r2SCAN+rVV10, under hydrostatic pressure predicts that Cs2TeSeS (Cc) has a bulk modulus under hydrostatic pressure of 16 GPa.